{"formula": "ThIrSn", "sg": "P-62m, no. 189", "xc": "r²SCAN", "unit-cell volume [Å³]": 204.5, "number of atoms in the cell": 9, "volume per atom [Å³]": 22.72}
{"formula": "InAl₄PAs₄", "sg": "Imm2, no. 44", "xc": "r2SCAN+SOC", "unit-cell volume [Å³]": 468.1, "number of formula units Z": 2}
{"formula": "RbLiBr2", "sg": "Immm", "xc": "r2SCAN+D3(BJ)-ATM", "unit-cell volume (16 atoms) [Å³]": 492.7, "volume per atom [Å³]": 30.80}
{"formula": "InB₂N₂Sb", "sg": "Cm, no. 8", "xc": "PBEsol", "unit-cell volume [Å³]": 190.8, "number of atoms in the cell": 12}
{"formula": "Be₃PbS₃Se", "sg": "P3m1, no. 156", "xc": "r²SCAN", "unit-cell volume [Å³]": 151.2, "number of atoms in the cell": 8, "volume per atom [Å³]": 18.90}
{"formula": "Ga₄TeSe₅", "sg": "C2, no. 5", "xc": "PBEsol", "unit-cell volume (20 atoms) [Å³]": 445.5, "volume per atom [Å³]": 22.27}
{"formula": "FeMn₂Pt₂Ni₄", "sg": "Immm, no. 71", "xc": "MACE-MPA-0 (machine-learned potential)", "remark": "not the ground state", "unit-cell volume [Å³]": 229.6, "number of formula units Z": 2, "volume per atom [Å³]": 12.75}
{"formula": "B₂NAs", "sg": "R3m, no. 160", "xc": "PBE", "unit-cell volume (hexagonal axes, 12 atoms) [Å³]": 119.2}